rhombohedral RhF3 (space group #167), (01-12) facet, terminated by a half layer of F over F and Rh by r2SCAN -> theoretical surface gap 0.39 eV
monoclinic BaGe2F6 (space group #15), (110) facet, terminated by a half layer of F over GeF by r2SCAN -> theoretical surface gap 5.00 eV
trigonal Sr3Mg2Cu2As4 (space group #164), (10-12) facet, terminated by a half layer of Sr over Cu by r2SCAN -> theoretical surface gap 0.59 eV
rhombohedral Sr3Nb2O8 (space group #166), (01-12) facet, terminated by O over SrO by r2SCAN -> theoretical surface gap 4.32 eV
tetragonal Zr3Pd4Bi2Sb2 (space group #121), (001) facet, terminated by a half layer of ZrBi2 over 2 Pd by r2SCAN -> theoretical surface gap 0.00 eV
orthorhombic Ca2BiO2(AsO4) (space group #36), (010) facet, terminated by 2 O over OAs by r2SCAN -> theoretical surface gap 3.59 eV
tetragonal TlPrMo2O8 (space group #126), (112) facet, terminated by O over O by r2SCAN (remark: 4f levels left out) -> theoretical surface gap 3.66 eV
NiSnTeO6 (space group P-31c), (10-10) surface, ending in NiO2 (out of NiTeO4) over TeO2 (out of NiTeO4) and Sn2O4 by r2SCAN+U -> theoretical surface gap 0.82 eV
wurtz-stannite Ag2CdGeS4, (010) facet, terminated by Ag2S2 over GeS by r2SCAN -> theoretical surface gap 1.08 eV
monoclinic InTeI (space group #14), (100) facet, terminated by I over Te by r2SCAN+rVV10 -> theoretical surface gap 1.96 eV
mawbyite (PbFe2(AsO4)2(OH)2), (001) facet, terminated by a half layer of PbO2 over As by r2SCAN+U -> theoretical surface gap 2.29 eV
monoclinic MgGa2TeO6 (space group #15), (11-1) facet, terminated by GaO over MgO by r2SCAN -> theoretical surface gap 3.34 eV